Calculations on Mn3Al2B2 in Cmmm with revTPSS yield a ρ_calc of 5.76 g/cm3 and a density of states at the Fermi energy of 0.42 per eV per atom.
With DFT-LDA, we obtain for NbOCl2Br in C2/m a theoretical bandgap of 2.15 eV.
Calculations on N vacancy in Ca3AlN3 in P21/c (site 4e at 0.34 0.07 0.68, in the growth that favours it most) with r2SCAN with HSE06 band edges yield a formation energy (EF = Eg/2) of 1.34 eV.
Calculations on a Pd-on-Cu substitution (13-fold site) in Ni2Cu7 in P-62m (Pd doping level: 7.14%) with HSE yield a near-Fermi-level density of states (DOS, window half-width ≈ 0.4 eV) of 0.334 states/eV per atom.
Calculations on Na2Ni(SeO3)2 in P-3 with HSE yield a theoretical min. direct gap of 5.19 eV.
With r2SCAN+U+rVV10, we obtain for KCaCrBr6 in P-31c an unsigned quadrupole coupling constant (QCC) of Ca of 1.05 MHz, a highest Ca NQR frequency of 0.226 MHz, a main component Vzz of the EFG tensor at Cr of -0.129 ×10²¹ V/m², an asymmetry parameter η of the Cr EFG tensor of 0.00, an unsigned quadrupole coupling constant (QCC) of Cr of 0.469 MHz and a highest Cr NQR frequency of 0.235 MHz.
With r2SCAN shifted to the HSE06 gap, we obtain for La2SiO5 in C2/c a refractive index (589 nm, 40° from c) of 1.80, a refractive index n at 31° from [100] (λ = 589 nm) of 1.83 and a refractive index n along [010] at λ = 589 nm of 1.83. When La2SiO5 (P21/c) is measured, the refractive index is 1.875 (at 589 nm, greatest principal value).
Calculations on Na3Ba2B6O12F in P63/m with r2SCAN shifted to the HSE06 gap yield a lowest photon energy with direct absorption coefficient α_dir ≥ 1 μm⁻¹ of 7.12 eV, a theoretical E_onset − Eg of 0.67 eV, a lowest photon energy with direct absorption coefficient α_dir ≥ 10 μm⁻¹ of 8.38 eV, an α_dir(589 nm) of 0.00 per μm and a maximum theoretical PV efficiency for a 0.5-micrometer-thick absorber (direct absorption only) of 0.0 %.
With HSE, we obtain for PdSnSe4 in C2/m a theoretical Eg (monolayer) of 1.15 eV.
Calculations on SrCu(TeO3)2 in C2/c with r²SCAN yield an enthalpy of formation of -1.51 eV atom⁻¹.
With r²SCAN, we obtain for SrMg5Zn2 in Immm a reflectance at 450 nm of 72 %, a reflectance at 550 nm of 71 %, a reflectance at 633 nm of 74 % and a reflectance at 650 nm of 74 %.
With r2SCAN+U+rVV10, we obtain for Tl2AgMnCl5 in Cmc21 a magnetic moment per atom of 0.00 μB/atom.
Calculations on Ag2AuAlF6 in C2/m (at 300 K) with r²SCAN yield a median speed of the phonons responsible for heat conduction along the easiest heat-flow direction of 1.8 km/s and a median lifetime of phonons carrying heat along the best-conducting direction of 3.7 ps.
Calculations on Sc3BN in R-3m with GGA-PBEsol (remark: the magnetic order is undecided) yield a magnetic moment per atom of 0.04 μB/atom.
Calculations on a neutral O vacancy in Ca3CuIrO6 in C2/c (site 8f at 0.05 0.35 0.04, O-rich) with r²SCAN yield a formation energy before relaxation of 3.89 eV and a change in total magnetic moment of 0.0 μ_B.
Calculations on Fr2Cd2Te2S in C2/m with r2SCAN+rVV10 yield an average QTAIM charge of Fr of 0.78 e, an average QTAIM charge of Cd of 0.67 e, an average QTAIM charge of Te of -0.87 e and an average QTAIM charge of S of -1.17 e.
Calculations on MgHg2Zn2Se5 in I-4m2 with GGA-PBEsol yield a wavenumber of the lowest-lying optical phonon at the Brillouin zone centre (negative if imaginary) of 17.37 cm⁻¹.
Calculations on Hf2ZrTaN in P4/mmm with r²SCAN yield an unsigned quadrupole coupling constant (QCC) of Zr of 41.3 MHz, a highest Zr NQR frequency of 12.4 MHz, a main component Vzz of the EFG tensor at Ta of -4.74 ×10²¹ V/m², an asymmetry parameter η of the Ta EFG tensor of 0.00, an unsigned quadrupole coupling constant (QCC) of Ta of 363 MHz and a highest Ta NQR frequency of 77.8 MHz.
Calculations on MnNi12In3 in P4/mmm with r²SCAN yield a closest Mn–Ni contact distance of 2.50 Å, a first-neighbor distance r(Ni–Ni) of 2.50 Å and a closest Ni–In contact distance of 2.59 Å.
Calculations on SrPd2Ga5 in Immm with r²SCAN yield a dimensionless electron–phonon coupling (EPC) strength λ of 0.53, a percentage of the electron-phonon coupling constant λ from the three lowest branches of 39 %, a superconducting transition temperature of 0.94 K, a Tc^aniso of 0.95 K, a Tc^McMillan of 1.1 K and an Allen–Dynes Tc of 1.1 K.
With r²SCAN, we obtain for β-Ca2SiO4 in P21/c (calculated at 300 K) a cubic anharmonic force as a percentage of the harmonic force at classical thermal displacements of 15, a four-phonon share of heat-carrying phonon scattering in per cent of 12 and a 100 × κC/(κP + κC) of 24.
With r2SCAN with HSE06's shift, we obtain for a-SnO2–In2O3–Al2O3 (63.9 mol% SnO2, 21.8 mol% In2O3, 14.3 mol% Al2O3) (remark: a learned potential made the glass) a theoretical E_Tauc of 2.540 eV and a real part of the refractive index at 633 nm of 2.001.
With r²SCAN, we obtain for Co2SnGe in P21/c a C11 of 171 GPa, a C12 of 94.3 GPa, a C13 of 129 GPa, a C22 of 198 GPa, a C23 of 145 GPa and a C33 of 252 GPa.
Calculations on Na2GaBSe4 in I-4 with r²SCAN yield an enthalpy of formation of -0.81 eV atom⁻¹.
Calculations on BaScHg2Al2 in P-3m1 with HSE yield an enthalpy of formation of -0.46 eV atom⁻¹.
Calculations on interstitial H in CaTiTeO6 in P312 (in the growth that favours it most) with r2SCAN with HSE06 band edges yield a charge-state +1 formation energy (EF at the VB maximum) of -2.47 eV and a charge-state -1 formation energy (EF at the VB maximum) of 4.86 eV.
Calculations on TaNb12Bi3 in Pmmm with r²SCAN yield a reflectance at 450 nm of 57 %, a reflectance at 550 nm of 57 %, a reflectance at 633 nm of 59 % and a reflectance at 650 nm of 59 %.
Calculations on a N-on-S substitution in AsSF in P21/m with HSE (remark: further charges may be stable) yield a (0/−1) defect level above the top of the valence band of 1.28 eV and a (0/−1) defect level below the bottom of the conduction band of 2.17 eV.
With r2SCAN+rVV10, we obtain for luzonite-type InGa3As4 (calculated at 300 K) a lattice thermal conductivity κL of 24 W/(m·K), an isotopically pure κph of 25 W/(m·K), a lattice thermal conductivity at a grain size of 100 nm of 9.4 W/(m·K), a lattice contribution to the thermal diffusivity of 15 mm²/s, an isochoric heat capacity Cv of 1.63 MJ/(m³ K) and a heat-capacity-weighted anharmonic phonon linewidth as a percentage of frequency of 0.66.
Calculations on Fe84P16 amorphous alloy (at.%) with r²SCAN (remark: a learned potential made the glass) yield a density d of 7.20 g/cm3.
Calculations on Ca3YRhO6 in R-3c with r2SCAN shifted to the HSE06 gap yield a static refractive index n(0) of 2.05, an electronic part of the relative permittivity (εel) of 4.22, an index of refraction n for 589 nm light of 2.10, a birefringence in the long-wavelength limit of 0.109, a birefringence value (Δn) at λ = 589 nm of 0.120 and a νd of 30.
With r²SCAN, we obtain for Mo2GaC MAX phase in P63/mmc an ωp of 5.26 eV, an rms band velocity at the Fermi level of 5.06 ×10⁵ m/s, a ρ·λ of 9.31 ×10⁻¹⁶ Ω m², a minimum plasma frequency of 3.82 eV, an ωp,max of 5.85 eV and a ρλ product along the best axis of 7.68 ×10⁻¹⁶ Ω m².